Computed values

Crystal; Space group; Functional; Remark; Result
monoclinic Mg₆TlIn₃Ga₆; #5; MACE-MPA-0 (machine-learned potential); -; unit cell volume (Z = 2) 694.4 Å³
hexagonal NiMn₂S₃; #182; r2SCAN+rVV10; -; unit cell volume (12 atoms) 192.4 Å³
trigonal Li₂BaCaP₂; #164; r2SCAN+SOC; -; "unit cell volume 132.5 Å³; number of formula units Z 1; volume per atom 22.08 Å³"
hexagonal WS₂; #194; PET-MAD-S 1.6+D3(BJ) (machine-learned potential); -; "unit cell volume (Z = 2) 107.8 Å³; volume per atom 17.96 Å³"
monoclinic PdSc₂O₄; #14; r²SCAN; -; volume of the conventional unit cell (70 atoms) 835.1 Å³
trigonal Ho₂ScHfRe₆Os₂; #156; PBEsol; -; "unit-cell volume (Z = 1) 207.0 Å³; volume per atom 17.25 Å³"
PbFCl-type CaIF; -; r2SCAN+rVV10; -; "unit cell volume 143.2 Å³; number of formula units Z 2; volume per atom 23.86 Å³"
orthorhombic FeCoB₈; #31; r²SCAN; -; "unit cell volume 143.4 Å³; number of formula units Z 2"
tetragonal LaRu₂Si₂N; #139; optB88-vdW; -; volume of the conventional unit cell (Z = 2) 196.1 Å³
trigonal ordered Cd₁.₅Mg₀.₅CoO₃; #157; r²SCAN; not the ground state; cell volume (12 atoms) 167.1 Å³
rhombohedral Al₃GaSbAs₃; #160; PET-MAD-S 1.6 (machine-learned potential); -; "unit cell volume (hexagonal axes) 587.0 Å³; number of formula units Z 3"
tetragonal SnGe₄Se₂Te₃; #107; PBE; -; "unit-cell volume 553.2 Å³; number of formula units Z 2"
BaCuMnS3; P21/m; PBEsol; -; "volume of the conventional unit cell 238.3 Å³; number of formula units Z 2"
tetragonal AgHg₂InSe₄; #121; PET-MAD-S 1.6 (machine-learned potential); -; "unit cell volume 461.7 Å³; number of formula units Z 2; volume per atom 28.85 Å³"
orthorhombic LiTaO₃; #63; PW91; -; "volume of the conventional unit cell (20 atoms) 289.0 Å³; volume per atom 14.45 Å³"
rhombohedral Co₂Ag₂Cu₃; #160; PBEsol; -; conventional cell volume (hexagonal axes, Z = 3) 268.0 Å³